Q: What does r2SCAN+rVV10 give for Ta₂Co [I4/mcm]?
A: The volume of the conventional unit cell (Z = 4) is 181.9 Å³.

Q: What does PET-MAD-S 1.6 (machine-learned potential) give for RaBe2As2 [I4/mmm]?
A: The unit-cell volume (10 atoms) is 209.8 Å³.

Task: estimate the r2SCAN+U result for Sr₄MnTiO₈ [Cmmm].
Answer: cell volume (Z = 2) 369.3 Å³

Q: What does r2SCAN give for ZrTa3C4 [R-3m]?
A: The volume of the conventional unit cell (hexagonal axes, 24 atoms) is 277.6 Å³.

Task: estimate the BEEF-vdW result for AuLi4 [I4/m].
Answer: cell volume V 162.5 Å³ and number of atoms in the cell 10

Task: estimate the PBEsol result for In₅AlP₄As₂ [P3m1].
Answer: volume of the conventional unit cell 304.6 Å³ and number of formula units Z 1

Q: What does r2SCAN give for PaCuSi [P6₃/mmc]?
A: The unit-cell volume (Z = 2) is 109.4 Å³.

Q: What does r2SCAN give for SrPd [Cmcm]?
A: The cell volume V is 217.0 Å³ and the number of formula units Z is 4.

Task: estimate the PBE result for Ga₂ScB₃As₆ [P3m1].
Answer: volume of the unit cell 228.2 Å³ and number of formula units Z 1

Q: What does LDA give for Mg₃S₂ [R32]?
A: The unit cell volume (hexagonal axes, 15 atoms) is 311.2 Å³.

Task: estimate the PBEsol result for ordered Ge₀.₂Sn₀.₈ [R-3m].
Answer: unit cell volume (hexagonal axes) 972.7 Å³ and number of atoms in the cell 30

Task: estimate the MACE-MPA-0 (machine-learned potential) result for Cu3In2Sn3 [R-3m].
Answer: unit cell volume (hexagonal axes) 517.2 Å³ and number of atoms in the cell 24

Q: What does r2SCAN+rVV10 give for NaNbTe₂ [P-6m2]?
A: The volume of the unit cell is 101.1 Å³, the number of atoms in the cell is 4 and the volume per atom is 25.27 Å³.

Q: What does r2SCAN+U give for LiNiF₃ [R-3]?
A: The unit cell volume (hexagonal axes) is 309.3 Å³ and the number of atoms in the cell is 30.

Task: estimate the PBEsol result for Sc₃HfZr₂Ni₆ [C2/m].
Answer: unit cell volume 372.3 Å³ and number of atoms in the cell 24

Q: What does r2SCAN give for Li₁₇Mg₁₈Ni₄ [I4/mmm]?
A: The conventional cell volume is 1461 Å³, the number of formula units Z is 2 and the volume per atom is 18.73 Å³.

Task: estimate the PBEsol result for V₅MoMn₄ [P4/mmm].
Answer: unit cell volume 119.7 Å³ and number of formula units Z 1

Task: estimate the r2SCAN result for La₄Li₄SiGe₃ [C2].
Answer: unit cell volume 574.0 Å³ and number of formula units Z 2

Task: estimate the PBEsol result for ordered Mg₀.₅Zn₀.₅Se [P3m1].
Answer: cell volume V 97.13 Å³ and number of atoms in the cell 4

Q: What does r2SCAN give for CsGaO₂ [C2/c]?
A: The volume of the conventional unit cell (16 atoms) is 347.2 Å³.

Q: What does MACE-MPA-0 (machine-learned potential) give for MoMnB₂ [I4₁md]?
A: The unit cell volume is 150.2 Å³ and the number of atoms in the cell is 16.

Q: What does PBEsol give for MgBePb₂As₄ [I-4]?
A: The volume of the unit cell is 413.6 Å³ and the number of atoms in the cell is 16.

Q: What does r2SCAN give for SrCa2In4O9 [R32]?
A: The unit-cell volume (hexagonal axes, Z = 3) is 678.9 Å³.

Q: What does r2SCAN give for Zr₂MnIr₂RuAl₂ [P-4m2] (remark: doubtful)?
A: The conventional cell volume (Z = 1) is 126.4 Å³.

Task: estimate the PBEsol result for LaYMn₂Al₆ [Fm-3m].
Answer: cell volume (Z = 4) 754.5 Å³

Task: estimate the HSE06+D3 result for CuC₂N₃ (copper(I) dicyanamide) [Cmcm].
Answer: cell volume (Z = 4) 354.3 Å³

Task: estimate the PET-MAD-S 1.6 (machine-learned potential) result for GaAl₃O₆ [R3].
Answer: cell volume (hexagonal axes) 263.9 Å³, number of formula units Z 3 and volume per atom 8.795 Å³

Q: What does MACE-MPA-0 (machine-learned potential) give for K₃LiNb₄O₁₂ [R3m]?
A: The unit cell volume (hexagonal axes) is 812.9 Å³, the number of formula units Z is 3 and the volume per atom is 13.55 Å³.

Task: estimate the r2SCAN result for Pd₃Tl [I4/mmm].
Answer: cell volume (Z = 8) 529.6 Å³

Task: estimate the HISS result for MnWO4 [P-1] (remark: not the ground state).
Answer: unit cell volume 138.1 Å³ and number of formula units Z 2

Q: What does r2SCAN0 give for perovskite lanthanum indate?
A: The unit cell volume (20 atoms) is 276.4 Å³ and the volume per atom is 13.82 Å³.

Task: estimate the r2SCAN result for galena (PbS) [Fm-3m].
Answer: unit-cell volume 213.3 Å³, number of atoms in the cell 8 and volume per atom 26.66 Å³